Calculated properties

## EuNiGe3 (space group I4mm)
PBEsol results
cell volume: 178.6 Å³
number of formula units Z: 2
volume per atom: 17.86 Å³

## antiperovskite tetramanganese nitride
PET-OMat-S (machine-learned potential) results
unit cell volume: 52.62 Å³
number of atoms in the cell: 5

## CaTlInPbCl6 (space group R3)
PBEsol results
conventional cell volume (hexagonal axes): 923.9 Å³
number of atoms in the cell: 30
volume per atom: 30.80 Å³

## CaCuNiP2 (space group I-4m2)
rSCAN results
unit cell volume (Z = 2): 146.4 Å³
volume per atom: 14.64 Å³